Simulation summary

Task: estimate the r²SCAN result for Pd7SnAs2Te2 in I4/mmm, #139.
Answer: As 4s PDOS per atom integrated over occupied states 1.7, occupied As 4s band centre relative to EF -11.63 eV, As 4p PDOS per atom integrated over occupied states 3.4, occupied As 4p band centre relative to EF -3.87 eV, Te 5s PDOS per atom integrated over occupied states 1.8 and occupied Te 5s band centre relative to EF -11.64 eV

Q: What does r²SCAN give for ZrTi3Bi2 intermetallic in C2/m, #12?
A: The Zr 4d PDOS per atom integrated over occupied states is 3.2, the occupied Zr 4d band centre relative to EF is -1.96 eV, the Ti 3d PDOS per atom integrated over occupied states is 2.9, the occupied Ti 3d band centre relative to EF is -1.27 eV, the Bi 6s PDOS per atom integrated over occupied states is 1.7 and the occupied Bi 6s band centre relative to EF is -11.57 eV.

Q: What does r²SCAN give for LiNbPt6 intermetallic in P4/mmm, #123?
A: The Nb 4d PDOS per atom integrated over occupied states is 4.1, the occupied Nb 4d band centre relative to EF is -3.81 eV, the Pt 5d PDOS per atom integrated over occupied states is 8.9 and the occupied Pt 5d band centre relative to EF is -3.59 eV.

Task: estimate the r²SCAN result for the sodium promethium chromium oxide NaPmCr2O8 in I-4m2, #119.
Answer: Pm 5d PDOS per atom integrated over occupied states 1.1, VBM-referenced center of mass of the occupied Pm 5d partial DOS -2.71 eV, Cr 3d PDOS per atom integrated over occupied states 3.9, VBM-referenced center of mass of the occupied Cr 3d partial DOS -3.60 eV, O 2p PDOS per atom integrated over occupied states 4.7 and VBM-referenced center of mass of the occupied O 2p partial DOS -1.97 eV

Task: estimate the r²SCAN+rVV10 result for LaYBi in I4/mmm.
Answer: La 5d PDOS per atom integrated over occupied states 2.5, occupied La 5d band centre relative to EF -1.51 eV, La 4f PDOS per atom integrated over occupied states 0.2, occupied La 4f band centre relative to EF -1.08 eV, Y 4d PDOS per atom integrated over occupied states 2.0 and occupied Y 4d band centre relative to EF -1.87 eV

Q: What does r²SCAN give for the palladium tin antimonide Pd6SnSb in P4/mmm, #123?
A: The Pd 4d PDOS per atom integrated over occupied states is 9.4, the occupied Pd 4d band centre relative to EF is -3.15 eV, the Sn 5s PDOS per atom integrated over occupied states is 1.4, the occupied Sn 5s band centre relative to EF is -8.04 eV, the Sn 5p PDOS per atom integrated over occupied states is 2.4 and the occupied Sn 5p band centre relative to EF is -4.62 eV.

Q: What does r²SCAN give for BaAgGe2 in Cmcm?
A: The Ba 5p PDOS per atom integrated over occupied states is 6.0, the occupied Ba 5p band centre relative to EF is -14.02 eV, the Ag 4d PDOS per atom integrated over occupied states is 9.8, the occupied Ag 4d band centre relative to EF is -5.40 eV, the Ge 4s PDOS per atom integrated over occupied states is 1.6 and the occupied Ge 4s band centre relative to EF is -8.47 eV.

Q: What does r²SCAN give for SrAgIn3 intermetallic in I4mm, #107?
A: The Ag 4d PDOS per atom integrated over occupied states is 9.8, the occupied Ag 4d band centre relative to EF is -5.18 eV, the In 5s PDOS per atom integrated over occupied states is 1.2, the occupied In 5s band centre relative to EF is -5.43 eV, the In 5p PDOS per atom integrated over occupied states is 2.3 and the occupied In 5p band centre relative to EF is -2.64 eV.

Q: What does r²SCAN give for Sc2MgC in P63/mmc?
A: The Sc 3d PDOS per atom integrated over occupied states is 1.8, the occupied Sc 3d band centre relative to EF is -1.94 eV, the C 2p PDOS per atom integrated over occupied states is 3.5 and the occupied C 2p band centre relative to EF is -2.31 eV.

Task: estimate the r²SCAN+U+rVV10 result for Tl2CoBr2F2 in C2/m.
Answer: Br 4p PDOS per atom integrated over occupied states 5.5, VBM-referenced center of mass of the occupied Br 4p partial DOS -1.88 eV, F 2p PDOS per atom integrated over occupied states 5.6 and VBM-referenced center of mass of the occupied F 2p partial DOS -3.82 eV

Q: What does r²SCAN give for Zr4Ta2In3N3 in C2/c?
A: The Zr 4d PDOS per atom integrated over occupied states is 2.8, the occupied Zr 4d band centre relative to EF is -3.02 eV, the Ta 5d PDOS per atom integrated over occupied states is 3.7, the occupied Ta 5d band centre relative to EF is -3.11 eV, the In 5s PDOS per atom integrated over occupied states is 1.1 and the occupied In 5s band centre relative to EF is -6.10 eV.

Task: estimate the r²SCAN result for La2Pd6B in P-3m1.
Answer: B 2p PDOS per atom integrated over occupied states 2.2 and occupied B 2p band centre relative to EF -5.13 eV

Task: estimate the r²SCAN+rVV10 result for the yttrium telluride YTe2 in P4/nmm, #129.
Answer: Y 4d PDOS per atom integrated over occupied states 1.9, Te 5s PDOS per atom integrated over occupied states 1.8, occupied Te 5s band centre relative to EF -11.72 eV, Te 5p PDOS per atom integrated over occupied states 4.4 and occupied Te 5p band centre relative to EF -3.40 eV

Task: estimate the r²SCAN+rVV10 result for C15H16O2S in P-1.
Answer: S 3p PDOS per atom integrated over occupied states 3.7 and VBM-referenced center of mass of the occupied S 3p partial DOS -3.66 eV

Q: What does r²SCAN give for Mn2Pd2Pt intermetallic in Immm, #71?
A: The Mn 3d PDOS per atom integrated over occupied states is 5.4, the occupied Mn 3d band centre relative to EF is -3.31 eV, the Pd 4d PDOS per atom integrated over occupied states is 9.4, the occupied Pd 4d band centre relative to EF is -2.90 eV, the Pt 5d PDOS per atom integrated over occupied states is 9.2 and the occupied Pt 5d band centre relative to EF is -3.48 eV.

Q: What does r²SCAN give for BaRh2Al9 in P6/mmm?
A: The Ba 5p PDOS per atom integrated over occupied states is 5.9, the occupied Ba 5p band centre relative to EF is -14.04 eV, the Rh 4d PDOS per atom integrated over occupied states is 8.5, the occupied Rh 4d band centre relative to EF is -3.90 eV, the Al 3p PDOS per atom integrated over occupied states is 2.2 and the occupied Al 3p band centre relative to EF is -3.50 eV.

Q: What does r²SCAN give for the yttrium indium nitride Y6In2N in Fm-3m, #225?
A: The N 2p PDOS per atom integrated over occupied states is 4.1 and the occupied N 2p band centre relative to EF is -4.45 eV.

Q: What does r²SCAN give for Mn2Co5GeB2 in P4/mbm, #127?
A: The Mn 3d PDOS per atom integrated over occupied states is 5.6, the occupied Mn 3d band centre relative to EF is -2.40 eV, the Co 3d PDOS per atom integrated over occupied states is 7.9, the occupied Co 3d band centre relative to EF is -2.00 eV, the Ge 4s PDOS per atom integrated over occupied states is 1.4 and the occupied Ge 4s band centre relative to EF is -9.89 eV.

Q: What does r²SCAN give for YScMn2Ge2C in Cm, #8?
A: The Y 4d PDOS per atom integrated over occupied states is 2.1, the Sc 3d PDOS per atom integrated over occupied states is 1.8, the occupied Sc 3d band centre relative to EF is -2.40 eV, the Mn 3d PDOS per atom integrated over occupied states is 5.7, the occupied Mn 3d band centre relative to EF is -2.94 eV and the Ge 4s PDOS per atom integrated over occupied states is 1.4.

Q: What does r²SCAN give for Ba2CuGa2 intermetallic in C2/m, #12?
A: The Ga 4p PDOS per atom integrated over occupied states is 2.8 and the occupied Ga 4p band centre relative to EF is -1.69 eV.

Task: estimate the r²SCAN+rVV10 result for Ba2Pt3AgBi4 intermetallic in P-4m2, #115.
Answer: Ba 5p PDOS per atom integrated over occupied states 6.0, occupied Ba 5p band centre relative to EF -13.73 eV, Pt 5d PDOS per atom integrated over occupied states 9.2, occupied Pt 5d band centre relative to EF -3.04 eV, Ag 4d PDOS per atom integrated over occupied states 9.8 and occupied Ag 4d band centre relative to EF -5.08 eV

Task: estimate the r²SCAN result for Ba3In8Ga3 intermetallic in C2/m, #12.
Answer: Ga 4s PDOS per atom integrated over occupied states 1.3, occupied Ga 4s band centre relative to EF -5.77 eV, Ga 4p PDOS per atom integrated over occupied states 2.2 and occupied Ga 4p band centre relative to EF -2.57 eV

Q: What does r²SCAN+rVV10 give for C8H26Br6O4S4Te in P-1, #2?
A: The Br 4p PDOS per atom integrated over occupied states is 5.4 and the VBM-referenced center of mass of the occupied Br 4p partial DOS is -1.24 eV.

Q: What does r²SCAN give for ZrRuAs in P-62m?
A: The As 4p PDOS per atom integrated over occupied states is 3.6 and the occupied As 4p band centre relative to EF is -4.91 eV.

Task: estimate the r²SCAN result for Ag6ZnSn in P-1.
Answer: Ag 4d PDOS per atom integrated over occupied states 9.9, occupied Ag 4d band centre relative to EF -4.92 eV, Zn 3d PDOS per atom integrated over occupied states 10, occupied Zn 3d band centre relative to EF -7.46 eV, Sn 5s PDOS per atom integrated over occupied states 1.7 and occupied Sn 5s band centre relative to EF -7.41 eV

Q: What does r²SCAN give for VNi15In4 in P4/mmm?
A: The V 3d PDOS per atom integrated over occupied states is 3.9, the occupied V 3d band centre relative to EF is -2.74 eV, the Ni 3d PDOS per atom integrated over occupied states is 8.9, the occupied Ni 3d band centre relative to EF is -1.83 eV, the In 5s PDOS per atom integrated over occupied states is 1.3 and the occupied In 5s band centre relative to EF is -6.71 eV.

Q: What does r²SCAN+U give for the potassium barium plutonium oxide K3Ba2PuO6 in C2/m, #12?
A: The K 3p PDOS per atom integrated over occupied states is 5.9, the VBM-referenced center of mass of the occupied K 3p partial DOS is -13.24 eV, the Ba 5p PDOS per atom integrated over occupied states is 5.9, the VBM-referenced center of mass of the occupied Ba 5p partial DOS is -11.22 eV, the Pu 6d PDOS per atom integrated over occupied states is 1.6 and the VBM-referenced center of mass of the occupied Pu 6d partial DOS is -2.57 eV.

Q: What does r²SCAN give for the magnesium zirconium nitride MgZr3N in Cmcm, #63?
A: The Zr 4d PDOS per atom integrated over occupied states is 3.0, the occupied Zr 4d band centre relative to EF is -1.72 eV, the N 2p PDOS per atom integrated over occupied states is 4.1 and the occupied N 2p band centre relative to EF is -4.94 eV.

Task: estimate the r²SCAN+U result for Zn2NiTeO6 in C2/c.
Answer: Te 5p PDOS per atom integrated over occupied states 1.2, VBM-referenced center of mass of the occupied Te 5p partial DOS -6.24 eV, O 2p PDOS per atom integrated over occupied states 5.2 and VBM-referenced center of mass of the occupied O 2p partial DOS -3.38 eV

Task: estimate the r²SCAN result for Hf6Co16Ge7 in Fm-3m.
Answer: Ge 4p PDOS per atom integrated over occupied states 3.2 and occupied Ge 4p band centre relative to EF -4.47 eV

Task: estimate the r²SCAN result for ZrPd3 intermetallic in Pm-3m, #221.
Answer: Zr 4d PDOS per atom integrated over occupied states 2.8, occupied Zr 4d band centre relative to EF -4.16 eV, Pd 4d PDOS per atom integrated over occupied states 9.2 and occupied Pd 4d band centre relative to EF -4.30 eV

Q: What does r²SCAN+U give for RbCrV2O7 in P2/c?
A: The Rb 4p PDOS per atom integrated over occupied states is 6.0, the VBM-referenced center of mass of the occupied Rb 4p partial DOS is -9.19 eV, the Cr 3d PDOS per atom integrated over occupied states is 4.0, the VBM-referenced center of mass of the occupied Cr 3d partial DOS is -2.18 eV, the V 3d PDOS per atom integrated over occupied states is 2.9 and the VBM-referenced center of mass of the occupied V 3d partial DOS is -4.05 eV.